Computed values

cubic SrTl [Pm-3m]
functional: r²SCAN
Drude plasma energy ħΩ_p: 5.88 eV
√⟨v_F²⟩: 9.25 ×10⁵ m/s
product of electrical resistivity ρ and carrier mean free path λ: 13.6 ×10⁻¹⁶ Ω m²

monoclinic Ba2GaAsN [P2_1/m]
functional: r2SCAN+rVV10
Drude plasma energy ħΩ_p: 2.30 eV
√⟨v_F²⟩: 3.69 ×10⁵ m/s
product of electrical resistivity ρ and carrier mean free path λ: 36.2 ×10⁻¹⁶ Ω m²
smallest principal plasma frequency: 1.14 eV
maximum plasma energy ħω_p: 3.45 eV
electrical resistivity times electron mean free path (ρ·λ) for transport along the best axis: 16.5 ×10⁻¹⁶ Ω m²

Sr2Zn4In3Ga [P-4m2]
functional: r²SCAN
Drude plasma energy ħΩ_p: 5.77 eV
√⟨v_F²⟩: 9.04 ×10⁵ m/s
product of electrical resistivity ρ and carrier mean free path λ: 13.8 ×10⁻¹⁶ Ω m²
smallest principal plasma frequency: 5.39 eV
maximum plasma energy ħω_p: 5.95 eV
electrical resistivity times electron mean free path (ρ·λ) for transport along the best axis: 12.7 ×10⁻¹⁶ Ω m²

orthorhombic HoMo3B7 [Pnma]
functional: r²SCAN
Drude plasma energy ħΩ_p: 2.87 eV
√⟨v_F²⟩: 3.72 ×10⁵ m/s
product of electrical resistivity ρ and carrier mean free path λ: 23.4 ×10⁻¹⁶ Ω m²
smallest principal plasma frequency: 2.29 eV
maximum plasma energy ħω_p: 3.42 eV
electrical resistivity times electron mean free path (ρ·λ) for transport along the best axis: 16.3 ×10⁻¹⁶ Ω m²

tetragonal CaRh2GaP [I4mm]
functional: r²SCAN
Drude plasma energy ħΩ_p: 4.23 eV
√⟨v_F²⟩: 6.58 ×10⁵ m/s
product of electrical resistivity ρ and carrier mean free path λ: 18.4 ×10⁻¹⁶ Ω m²
smallest principal plasma frequency: 3.81 eV
maximum plasma energy ħω_p: 4.97 eV
electrical resistivity times electron mean free path (ρ·λ) for transport along the best axis: 15.1 ×10⁻¹⁶ Ω m²

hexagonal Y3CoGa3Si2 [P-62m]
functional: r²SCAN
Drude plasma energy ħΩ_p: 2.81 eV
√⟨v_F²⟩: 4.98 ×10⁵ m/s
product of electrical resistivity ρ and carrier mean free path λ: 32.5 ×10⁻¹⁶ Ω m²
smallest principal plasma frequency: 2.70 eV
maximum plasma energy ħω_p: 3.02 eV
electrical resistivity times electron mean free path (ρ·λ) for transport along the best axis: 26.9 ×10⁻¹⁶ Ω m²

Mg4RhSn2 [Cmmm]
functional: r²SCAN
Drude plasma energy ħΩ_p: 4.54 eV
√⟨v_F²⟩: 7.68 ×10⁵ m/s
product of electrical resistivity ρ and carrier mean free path λ: 19.5 ×10⁻¹⁶ Ω m²
smallest principal plasma frequency: 3.52 eV
maximum plasma energy ħω_p: 5.80 eV
electrical resistivity times electron mean free path (ρ·λ) for transport along the best axis: 12.7 ×10⁻¹⁶ Ω m²

tetragonal La2ZrPt4Ge3 [P-4m2]
functional: r²SCAN
Drude plasma energy ħΩ_p: 3.00 eV
√⟨v_F²⟩: 3.51 ×10⁵ m/s
product of electrical resistivity ρ and carrier mean free path λ: 21.3 ×10⁻¹⁶ Ω m²
smallest principal plasma frequency: 2.33 eV
maximum plasma energy ħω_p: 3.28 eV
electrical resistivity times electron mean free path (ρ·λ) for transport along the best axis: 18.2 ×10⁻¹⁶ Ω m²

monoclinic YNi4 [C2/m]
functional: r²SCAN
Drude plasma energy ħΩ_p: 3.20 eV
√⟨v_F²⟩: 2.62 ×10⁵ m/s
product of electrical resistivity ρ and carrier mean free path λ: 14.5 ×10⁻¹⁶ Ω m²
smallest principal plasma frequency: 2.82 eV
maximum plasma energy ħω_p: 3.43 eV
electrical resistivity times electron mean free path (ρ·λ) for transport along the best axis: 12.6 ×10⁻¹⁶ Ω m²

Ta5Mn [Cmmm]
functional: r²SCAN
Drude plasma energy ħΩ_p: 4.99 eV
√⟨v_F²⟩: 4.18 ×10⁵ m/s
product of electrical resistivity ρ and carrier mean free path λ: 8.73 ×10⁻¹⁶ Ω m²
smallest principal plasma frequency: 3.73 eV
maximum plasma energy ħω_p: 6.14 eV
electrical resistivity times electron mean free path (ρ·λ) for transport along the best axis: 5.82 ×10⁻¹⁶ Ω m²

rhombohedral Mg2Zr2Rh3 [R-3m]
functional: r²SCAN
Drude plasma energy ħΩ_p: 4.02 eV
√⟨v_F²⟩: 4.71 ×10⁵ m/s
product of electrical resistivity ρ and carrier mean free path λ: 15.1 ×10⁻¹⁶ Ω m²
smallest principal plasma frequency: 3.19 eV
maximum plasma energy ħω_p: 4.38 eV
electrical resistivity times electron mean free path (ρ·λ) for transport along the best axis: 12.9 ×10⁻¹⁶ Ω m²

Y5SiBi4 [I4/m]
functional: r2SCAN+rVV10
Drude plasma energy ħΩ_p: 2.98 eV
√⟨v_F²⟩: 6.34 ×10⁵ m/s
product of electrical resistivity ρ and carrier mean free path λ: 36.9 ×10⁻¹⁶ Ω m²
smallest principal plasma frequency: 2.97 eV
maximum plasma energy ħω_p: 3.00 eV
electrical resistivity times electron mean free path (ρ·λ) for transport along the best axis: 36.5 ×10⁻¹⁶ Ω m²

La3Co4Zn2 [C2/m]
functional: r²SCAN
Drude plasma energy ħΩ_p: 2.08 eV
√⟨v_F²⟩: 2.37 ×10⁵ m/s
product of electrical resistivity ρ and carrier mean free path λ: 29.8 ×10⁻¹⁶ Ω m²
smallest principal plasma frequency: 1.27 eV
maximum plasma energy ħω_p: 2.90 eV
electrical resistivity times electron mean free path (ρ·λ) for transport along the best axis: 16.0 ×10⁻¹⁶ Ω m²

Co2Ni4Pt3 [C2/m]
functional: r²SCAN
Drude plasma energy ħΩ_p: 5.28 eV
√⟨v_F²⟩: 4.08 ×10⁵ m/s
product of electrical resistivity ρ and carrier mean free path λ: 9.12 ×10⁻¹⁶ Ω m²
smallest principal plasma frequency: 4.78 eV
maximum plasma energy ħω_p: 5.62 eV
electrical resistivity times electron mean free path (ρ·λ) for transport along the best axis: 8.27 ×10⁻¹⁶ Ω m²

tetragonal SrPtZn6 [P4/mmm]
functional: r²SCAN
Drude plasma energy ħΩ_p: 5.69 eV
√⟨v_F²⟩: 7.24 ×10⁵ m/s
product of electrical resistivity ρ and carrier mean free path λ: 11.6 ×10⁻¹⁶ Ω m²
smallest principal plasma frequency: 4.93 eV
maximum plasma energy ħω_p: 6.04 eV
electrical resistivity times electron mean free path (ρ·λ) for transport along the best axis: 10.2 ×10⁻¹⁶ Ω m²

hexagonal ScIrGe [P-62m]
functional: r²SCAN
Drude plasma energy ħΩ_p: 4.34 eV
√⟨v_F²⟩: 6.48 ×10⁵ m/s
product of electrical resistivity ρ and carrier mean free path λ: 18.0 ×10⁻¹⁶ Ω m²
smallest principal plasma frequency: 1.84 eV
maximum plasma energy ħω_p: 7.05 eV
electrical resistivity times electron mean free path (ρ·λ) for transport along the best axis: 7.19 ×10⁻¹⁶ Ω m²

monoclinic Y6RhS5 [C2/m]
functional: r²SCAN
Drude plasma energy ħΩ_p: 2.32 eV
√⟨v_F²⟩: 2.85 ×10⁵ m/s
product of electrical resistivity ρ and carrier mean free path λ: 27.6 ×10⁻¹⁶ Ω m²
smallest principal plasma frequency: 2.15 eV
maximum plasma energy ħω_p: 2.51 eV
electrical resistivity times electron mean free path (ρ·λ) for transport along the best axis: 24.0 ×10⁻¹⁶ Ω m²

orthorhombic Sc2Ni3Si2 [Pbam]
functional: r²SCAN
Drude plasma energy ħΩ_p: 2.33 eV
√⟨v_F²⟩: 3.03 ×10⁵ m/s
product of electrical resistivity ρ and carrier mean free path λ: 29.6 ×10⁻¹⁶ Ω m²
smallest principal plasma frequency: 1.72 eV
maximum plasma energy ħω_p: 3.04 eV
electrical resistivity times electron mean free path (ρ·λ) for transport along the best axis: 18.0 ×10⁻¹⁶ Ω m²

tetragonal Ni2RuZnC [P4/mmm]
functional: r²SCAN
Drude plasma energy ħΩ_p: 1.84 eV
√⟨v_F²⟩: 3.20 ×10⁵ m/s
product of electrical resistivity ρ and carrier mean free path λ: 52.9 ×10⁻¹⁶ Ω m²
smallest principal plasma frequency: 1.74 eV
maximum plasma energy ħω_p: 2.03 eV
electrical resistivity times electron mean free path (ρ·λ) for transport along the best axis: 44.3 ×10⁻¹⁶ Ω m²

orthorhombic ScZrIn2 [Cmmm]
functional: r²SCAN
Drude plasma energy ħΩ_p: 3.39 eV
√⟨v_F²⟩: 4.39 ×10⁵ m/s
product of electrical resistivity ρ and carrier mean free path λ: 20.7 ×10⁻¹⁶ Ω m²
smallest principal plasma frequency: 2.21 eV
maximum plasma energy ħω_p: 4.17 eV
electrical resistivity times electron mean free path (ρ·λ) for transport along the best axis: 13.5 ×10⁻¹⁶ Ω m²

YTi2Rh3 [P4/mmm]
functional: r²SCAN
Drude plasma energy ħΩ_p: 3.04 eV
√⟨v_F²⟩: 3.02 ×10⁵ m/s
product of electrical resistivity ρ and carrier mean free path λ: 18.5 ×10⁻¹⁶ Ω m²
smallest principal plasma frequency: 1.62 eV
maximum plasma energy ħω_p: 3.54 eV
electrical resistivity times electron mean free path (ρ·λ) for transport along the best axis: 14.1 ×10⁻¹⁶ Ω m²

trigonal Co7Ni2 [P-31m]
functional: r²SCAN
Drude plasma energy ħΩ_p: 6.50 eV
√⟨v_F²⟩: 4.45 ×10⁵ m/s
product of electrical resistivity ρ and carrier mean free path λ: 7.49 ×10⁻¹⁶ Ω m²
smallest principal plasma frequency: 6.46 eV
maximum plasma energy ħω_p: 6.51 eV
electrical resistivity times electron mean free path (ρ·λ) for transport along the best axis: 7.48 ×10⁻¹⁶ Ω m²

hexagonal BaRh6Si4 [P-6m2]
functional: r²SCAN
Drude plasma energy ħΩ_p: 3.08 eV
√⟨v_F²⟩: 4.18 ×10⁵ m/s
product of electrical resistivity ρ and carrier mean free path λ: 22.8 ×10⁻¹⁶ Ω m²
smallest principal plasma frequency: 2.94 eV
maximum plasma energy ħω_p: 3.35 eV
electrical resistivity times electron mean free path (ρ·λ) for transport along the best axis: 19.6 ×10⁻¹⁶ Ω m²

tetragonal Mg4Rh5Sn [P4/mmm]
functional: r²SCAN
Drude plasma energy ħΩ_p: 5.27 eV
√⟨v_F²⟩: 7.16 ×10⁵ m/s
product of electrical resistivity ρ and carrier mean free path λ: 13.1 ×10⁻¹⁶ Ω m²
smallest principal plasma frequency: 3.94 eV
maximum plasma energy ħω_p: 5.82 eV
electrical resistivity times electron mean free path (ρ·λ) for transport along the best axis: 10.5 ×10⁻¹⁶ Ω m²